Calculated properties

[r2SCAN meta-GGA] MoW4Ta2 (space group R-3m): plasma frequency ωp = 6.04 eV, root-mean-square Fermi velocity = 7.85 ×10⁵ m/s, figure of merit ρ0λ = 11.3 ×10⁻¹⁶ Ω m², minimum plasma frequency = 5.35 eV, highest plasma frequency ωp in any direction = 6.36 eV, ρλ along the most favorable axis = 10.6 ×10⁻¹⁶ Ω m²
[r2SCAN with HSE06 band edges] CaH2P2O7 (space group C2/c), C on O's site, site 4e at 0 0.53 0.25 (remark: further charges may be stable): (+2/+4) level relative to the valence band maximum = 1.58 eV, (+2/+4) level's depth below the conduction band minimum = 6.12 eV, (0/+2) level relative to the valence band maximum = 2.93 eV, (0/+2) level's depth below the conduction band minimum = 4.77 eV, (−1/0) level relative to the valence band maximum = 3.15 eV, (−1/0) level's depth below the conduction band minimum = 4.54 eV